DFT results

## Al2GeS (I-42d), (110) surface, slab: large
the study of adsorption in HSE06+D4 (starting from r²SCAN+rVV10's structures) results
energy of adsorption of OH from the D4-corrected HSE06 hybrid functional: -1.26 eV
energy of adsorption of H2O from the D4-corrected HSE06 hybrid functional: -1.41 eV
HSE06+D4 adsorption energy difference (OH minus H2O): 0.15 eV

## Mg9AgIn2 (P4/mmm), Hg substituting for In, 1 in 8
SCAN+rVV10 results
D(E) averaged from about 0.4 eV below to about 0.4 eV above E_F: 0.391 states/eV per atom

## Ba2LaCu2NbO8 (I4/mcm)
r²SCAN+U results
volume: 13.6 Å³/atom

## InAsS3 (Cmc2_1)
r²SCAN+rVV10 results
EFG tensor eigenvalue V_zz for In: 5.05 ×10²¹ V/m²
electric field gradient asymmetry η at the indium nucleus: 0.09
magnitude of e²qQ/h at the In site: 94.3 MHz
highest pure quadrupole resonance frequency of indium: 15.7 MHz
EFG tensor eigenvalue V_zz for As: -7.82 ×10²¹ V/m²
electric field gradient asymmetry η at the arsenic nucleus: 0.36

## BaAl2O(BO3)2 (R32), electrons as charge carriers
HSE06 + SOC results
thermoelectric power at 900 K and a carrier density of 1e+18 cm⁻³: -557 uV/K
thermoelectric power at 900 K and a carrier density of 1e+19 cm⁻³: -360 uV/K
thermoelectric power at 900 K and a carrier density of 1e+20 cm⁻³: -174 uV/K

## RhBr3 (rhodium tribromide) (C2/m)
r²SCAN+rVV10 results
modulus of elasticity in shear: 13.8 GPa
elastic modulus: 35.0 GPa
ν: 0.27
ρ: 5.50 g/cm3
bulk modulus of elasticity: 22.5 GPa
elastic anisotropy (universal index): 2.4
observed: density 5.56 g/cm³ (monoclinic)

## Na3Sr (Immm)
DFT (r2SCAN) results
stiffness coefficient c44: 2.9 GPa
stiffness coefficient c55: 7.2 GPa
stiffness coefficient c66: 6.6 GPa

## SrIr2B2 (Fddd)
DFT (r2SCAN) results
PDOS(E_F) of strontium 4d orbitals per eV per atom of Sr: 0.14
PDOS(E_F) of iridium 5d orbitals per eV per atom of Ir: 0.17
PDOS(E_F) of boron 2p orbitals per eV per atom of B: 0.12

## glassy Ni55Al14B11N20 (at.%)
DFT (r2SCAN) results
remark: a learned potential made the glass; this method failed its lab check
total thermal conductivity k (100 K): 1.56 W/mK
total thermal conductivity k (150 K): 2.22 W/mK
total thermal conductivity k (200 K): 2.84 W/mK
total thermal conductivity k (250 K): 3.44 W/mK
total thermal conductivity k (400 K): 5.20 W/mK
total thermal conductivity k (500 K): 6.36 W/mK

## YMgRh4Ga2 (P4/mmm)
DFT (r2SCAN) results
product of resistivity and electron mean free path along the least favourable axis: 21.8 ×10⁻¹⁶ Ω m²

## Ba2GeO4 (barium orthogermanate) (P2_1/c)
DFT (r2SCAN) results
high-frequency edge of the phonon DOS: 798 cm-1
maximum ω_LO(Γ): 798 cm-1
average phonon wavenumber: 287 cm-1
Debye temp. (from avg. phonon frequency): 551 K
maximum phonon gap: 250 cm-1
zero-point energy: 53.5 meV/atom

## BaNiSn3 (I4mm)
DFT (r2SCAN) results
root mean square atomic displacement (Ba, ∥ c, 298 K): 0.100 angstrom
r.m.s. amplitude of thermal vibration of Ba transverse to the c-axis at T = 298 K: 0.097 angstrom
root mean square atomic displacement (Ni, ∥ c, 298 K): 0.089 angstrom
r.m.s. amplitude of thermal vibration of Ni transverse to the c-axis at T = 298 K: 0.095 angstrom
root mean square atomic displacement (Sn, ∥ c, 298 K): 0.092 angstrom
r.m.s. amplitude of thermal vibration of Sn transverse to the c-axis at T = 298 K: 0.095 angstrom

## YAgTa2Te6 (P-1)
r²SCAN+rVV10 results
remark: the magnetic order is undecided
maximum local magnetic moment: 0.24 Bohr magnetons
magnetic polarization J: 0.00 T
abs((N_↑ − N_↓)/(N_↑ + N_↓)) at E_F: 0.00 %
energy advantage of parallel spin alignment over the best alternative arrangement: -3 meV per magnetic atom

## β-boron trioxide, electrons as charge carriers
HSE06 + SOC results
(PF/τ)_max (300 K): 16 ×10¹⁰ W/(m K² s)
(PF/τ)_max (600 K): 50 ×10¹⁰ W/(m K² s)
(PF/τ)_max (900 K): 86 ×10¹⁰ W/(m K² s)

## RuPdZnGa (Pmmm)
DFT (r2SCAN) results
length of lattice vector a: 3.112 angstrom
b-axis lattice constant: 4.138 angstrom
c-axis length: 4.251 angstrom
ρ: 10.39 g/cm3
average nearest-neighbor distance: 2.589 angstrom

## ordered Hf0.5Zr0.5O2 (Pc), Y-H pair (Y_{Hf}–H_{i}), alloy in an ordered configuration
hybrid DFT (HSE06) results
metastable (0/-) acceptor level above the valence band: 5.38 eV
metastable (0/-) acceptor level below the conduction band: 0.20 eV
metastable (-/2-) double acceptor level above the valence band: 2.66 eV
metastable (-/2-) double acceptor level below the conduction band: 2.93 eV

## ordered TiGe0.25Si1.75 (I2_12_12_1), calculated at 600 K
DFT (r2SCAN) results
remark: metallic, and in good metals electrons carry most of the heat; by r2SCAN, their part is 52 W/(m K) at 300 K; the lattice part leaves out scattering by electrons, so may be too high
a-axis lattice thermal conductivity: 5.3 W/mK
b-axis lattice thermal conductivity: 7.2 W/mK
lattice thermal conductivity along the c axis: 5.0 W/mK

## PbH3F2NOS (P-1), at 0.5 GPa
r²SCAN+rVV10+SOC results
remark: doubtful
hole effective mass (harmonic mean over directions): 3.954 mₑ

## AlSi2 (I41/amd)
DFT (r2SCAN) results
current spin polarisation (positive for majority spin): 0.00 %
ħω_p (minimum over directions): 2.46 eV
maximum directional plasma frequency ω_p,max: 5.30 eV
electron mean free path–resistivity product λρ_0: 20.6 10⁻¹⁶ Ω m²
best-axis ρλ product: 15.5 10⁻¹⁶ Ω m²
worst-axis ρλ product: 60.8 10⁻¹⁶ Ω m²

## BaInAlTe4 (I222)
r²SCAN+rVV10 results
B_0: 26 GPa

## AcRhSi3 (I4mm)
DFT (r2SCAN) results
ρ: 7.27 g/cm3
signed distance to the hull of all other phases (positive above): -68 meV/atom
E_coh: 5.38 eV atom⁻¹
density of states at the Fermi energy: 0.35 per eV per atom

## tetragonal CHN, under 4 GPa
HSE06+D3 results
change in cell volume: -25.86 %

## AgAlSe2 (silver aluminium selenide) (P4_2/m)
r²SCAN+rVV10 results
remark: without LO-TO splitting
highest optical phonon frequency at Γ: 438 cm-1

## NaMnSi2O6 clinopyroxene
r²SCAN+U and HSE06 results
high-frequency dielectric constant: 3.19
ionic contribution to the dielectric constant: 4.55
refractive index n: 1.78
linear birefringence: 0.118
sub-bandgap reflectance: 0.079
electronic polarizability volume: 10.7 Å³ per formula unit
observed: refractive index 1.75 (namansilite (pyroxene), at 589 nm, least principal value, natural mineral)

## Sc4CoGe8 (Pmm2)
DFT (r2SCAN) results
real part of the dielectric constant at a wavelength of 633 nm: 1.7
imaginary dielectric function ε_2(633 nm): 20

## SnSi23 (Pm-3n)
DFT (r2SCAN) results
DOS at the Fermi level: 0.19 per eV per atom

## ordered Ba0.5Sr0.5Mg2 (F-43m)
DFT (r2SCAN) results
formation energy per atom: -0.10 eV atom⁻¹

## CaSc2Cu3 (P4/mmm)
DFT (r2SCAN) results
EFG tensor eigenvalue V_zz for Ca: -2.40 ×10²¹ V/m²
electric field gradient asymmetry η at the calcium nucleus: 0.00
magnitude of e²qQ/h at the Ca site: 2.36 MHz
highest pure quadrupole resonance frequency of calcium: 0.507 MHz
EFG tensor eigenvalue V_zz for Sc: 1.43 ×10²¹ V/m²
electric field gradient asymmetry η at the scandium nucleus: 0.00

## amorphous Hf38La31Zr22Ta9 oxide
DFT (r2SCAN) results
remark: a learned potential made the glass
static dielectric constant: 21.280

## Li2Tl2PuS4 (C2/m)
DFT (r2SCAN) results
theoretical bandgap: 0.40 eV

## BeSiP2 (I-42d), Si on P's site
r²SCAN with HSE06 band edges results
zero-phonon line (ZPL) for electron capture at q = 0: 1.01 eV
Franck-Condon shift d_FC for capture of an electron by a center of charge 0: 0.25 eV
⟨ħω⟩ (e⁻ capture, initial q = 0): 57 meV
S (Huang–Rhys, lower bound) for e⁻ capture at q = 0: 4.4
classical nonradiative multiphonon (NMP) barrier for electron capture in charge state 0: 0.59 eV
vertical emission energy for radiative electron capture by the 0 state: 0.76 eV

## La6Ir3O (Cmc2_1)
DFT (r2SCAN) results
theoretical bandgap: 0.00 eV